DFT results

Crystal & Space group & Functional & Result \\
\hline
Al$_{3}$N$_{2}$As & P3m1 & PBEsol & unit cell volume 81.87 Å³; number of formula units Z 1 \\
LiCa2Mn2P3 & P63/mmc & r²SCAN & unit cell volume (16 atoms) 312.0 Å³ \\